Co2In5Zn (space group No. 84) / r2SCAN / n(Co 3d) per atom summed over filled states: 8.0 / DOS-weighted average of E − EF over occupied Co 3d states: -1.75 eV / n(Zn 3d) per atom summed over filled states: 10 / DOS-weighted average of E − EF over occupied Zn 3d states: -7.65 eV / n(In 5s) per atom summed over filled states: 1.2 / DOS-weighted average of E − EF over occupied In 5s states: -5.72 eV
LiNbO6Te (space group No. 146) / r2SCAN / n(O 2p) per atom summed over filled states: 5.0 / centroid of the occupied O 2p PDOS (E_VBM = 0): -2.15 eV
Mg3Ni4Ga (space group I4/mmm) / r2SCAN / n(Ni 3d) per atom summed over filled states: 9.0 / DOS-weighted average of E − EF over occupied Ni 3d states: -1.95 eV / n(Ga 4s) per atom summed over filled states: 1.4 / DOS-weighted average of E − EF over occupied Ga 4s states: -7.34 eV / n(Ga 4p) per atom summed over filled states: 3.1 / DOS-weighted average of E − EF over occupied Ga 4p states: -3.71 eV
Ag2Au7Ga2 (space group Immm) / r2SCAN / n(Ga 4p) per atom summed over filled states: 2.4 / DOS-weighted average of E − EF over occupied Ga 4p states: -4.29 eV
O12PRbS2Sb2 (space group No. 2) / r2SCAN / n(Rb 4p) per atom summed over filled states: 6.0 / centroid of the occupied Rb 4p PDOS (E_VBM = 0): -8.33 eV / n(Sb 5s) per atom summed over filled states: 1.7 / centroid of the occupied Sb 5s PDOS (E_VBM = 0): -5.62 eV / n(Sb 5p) per atom summed over filled states: 1.4 / centroid of the occupied Sb 5p PDOS (E_VBM = 0): -4.61 eV
Ba5Dy8O21Zn4 (space group No. 87) / r2SCAN / n(Ba 5p) per atom summed over filled states: 5.9 / centroid of the occupied Ba 5p PDOS (E_VBM = 0): -11.12 eV / n(Dy 5d) per atom summed over filled states: 1.3 / centroid of the occupied Dy 5d PDOS (E_VBM = 0): -2.71 eV / n(Zn 3d) per atom summed over filled states: 9.9 / centroid of the occupied Zn 3d PDOS (E_VBM = 0): -4.91 eV
Ac3Na4NpS8 (space group No. 166) / r2SCAN+rVV10 / n(Ac 6d) per atom summed over filled states: 1.8 / n(Ac 5f) per atom summed over filled states: 0.5 / centroid of the occupied Ac 5f PDOS (E_VBM = 0): -2.99 eV / n(Np 6d) per atom summed over filled states: 1.9 / n(Np 5f) per atom summed over filled states: 4.2 / centroid of the occupied Np 5f PDOS (E_VBM = 0): -0.31 eV
Al2Bi2CaO7 (space group No. 155) / r2SCAN / n(Al 3p) per atom summed over filled states: 0.7 / centroid of the occupied Al 3p PDOS (E_VBM = 0): -2.94 eV / n(Bi 6s) per atom summed over filled states: 1.6 / centroid of the occupied Bi 6s PDOS (E_VBM = 0): -7.76 eV / n(Bi 6p) per atom summed over filled states: 1.5 / centroid of the occupied Bi 6p PDOS (E_VBM = 0): -2.80 eV
GeLi2Se4Th (space group No. 10) / r2SCAN / n(Th 6d) per atom summed over filled states: 2.3 / n(Th 5f) per atom summed over filled states: 0.6 / centroid of the occupied Th 5f PDOS (E_VBM = 0): -1.80 eV / n(Ge 4s) per atom summed over filled states: 1.9 / centroid of the occupied Ge 4s PDOS (E_VBM = 0): -6.46 eV / n(Ge 4p) per atom summed over filled states: 1.8
As3GeS2Sc6 (space group No. 12) / r2SCAN / n(Sc 3d) per atom summed over filled states: 1.8 / DOS-weighted average of E − EF over occupied Sc 3d states: -2.98 eV / n(Ge 4s) per atom summed over filled states: 1.4 / DOS-weighted average of E − EF over occupied Ge 4s states: -8.46 eV / n(Ge 4p) per atom summed over filled states: 3.4 / DOS-weighted average of E − EF over occupied Ge 4p states: -1.90 eV
C18H2BrClF10 (space group P-1) / r2SCAN+rVV10 / n(C 2p) per atom summed over filled states: 2.5 / centroid of the occupied C 2p PDOS (E_VBM = 0): -5.49 eV / n(H 1s) per atom summed over filled states: 0.7 / centroid of the occupied H 1s PDOS (E_VBM = 0): -5.85 eV / n(Br 4p) per atom summed over filled states: 5.0 / centroid of the occupied Br 4p PDOS (E_VBM = 0): -2.05 eV
K2SbO2(PO4) (space group Pnma) / r2SCAN / n(P 3p) per atom summed over filled states: 1.1 / centroid of the occupied P 3p PDOS (E_VBM = 0): -4.52 eV / n(O 2p) per atom summed over filled states: 5.1 / centroid of the occupied O 2p PDOS (E_VBM = 0): -2.42 eV
Ag3IS3Te (space group No. 160) / r2SCAN+rVV10 / n(Ag 4d) per atom summed over filled states: 9.8 / centroid of the occupied Ag 4d PDOS (E_VBM = 0): -3.21 eV / n(Te 5s) per atom summed over filled states: 1.8 / centroid of the occupied Te 5s PDOS (E_VBM = 0): -12.10 eV / n(Te 5p) per atom summed over filled states: 3.2 / n(S 3p) per atom summed over filled states: 4.7
Pt3Tl2 (space group P63/mmc) / r2SCAN / n(Pt 5d) per atom summed over filled states: 9.0 / DOS-weighted average of E − EF over occupied Pt 5d states: -2.95 eV / n(Tl 6s) per atom summed over filled states: 1.4 / DOS-weighted average of E − EF over occupied Tl 6s states: -6.77 eV / n(Tl 6p) per atom summed over filled states: 1.8 / DOS-weighted average of E − EF over occupied Tl 6p states: -3.98 eV